Computed values

## SrRhIrSi2 in I-4m2, tetragonal
DFT-r2SCAN results
real part ε_1 of the complex permittivity for 633 nm light: 1.9
Im(ε) at 633 nm: 12

## Y3Ga8Al3 in Immm
DFT-r2SCAN results
real part ε_1 of the complex permittivity for 633 nm light: -10
Im(ε) at 633 nm: 31

## Sr2Ag4Zn3In in P-4m2, tetragonal
DFT-r2SCAN results
real part ε_1 of the complex permittivity for 633 nm light: -19
Im(ε) at 633 nm: 10

## Au4Ge2Bi3 in P-1, triclinic
DFT-r2SCAN results
real part ε_1 of the complex permittivity for 633 nm light: -17
Im(ε) at 633 nm: 30

## Ir2HfGa in I4/mmm
DFT-r2SCAN results
real part ε_1 of the complex permittivity for 633 nm light: 14
Im(ε) at 633 nm: 13

## Sc2Zn2In in Cmmm, orthorhombic
DFT-r2SCAN results
real part ε_1 of the complex permittivity for 633 nm light: -1.2
Im(ε) at 633 nm: 14

## Ba2NiRh3Sn4 in P-4m2, tetragonal
DFT-r2SCAN results
real part ε_1 of the complex permittivity for 633 nm light: -6.2
Im(ε) at 633 nm: 13

## AuGeTe in Pca2_1, orthorhombic
DFT-r2SCAN results
real part ε_1 of the complex permittivity for 633 nm light: -0.83
Im(ε) at 633 nm: 27